Simulation summary

## GaCa2GeN (P21/m, No. 11)
DFT (r2SCAN) results
magnetic moment per formula unit: 0.00 μB

## Co5Ir (P-62m, No. 189)
WC results
net magnetic moment: 8.21 μB per formula unit

## In5Te6 (C2/m, No. 12)
r²SCAN+rVV10 results
net moment per formula unit: 0.00 μB

## half-Heusler SnCoTa
DFT (r2SCAN) results
net moment per formula unit: 0.00 μB